Computed values

orthorhombic BeHgZnS₃ in Imm2, +0.75% biaxial strain in the (100) plane; r2SCAN; longest distance from Hg to its first shell of neighbours: 2.548 Å; strain normal to the (100) plane: -0.581 %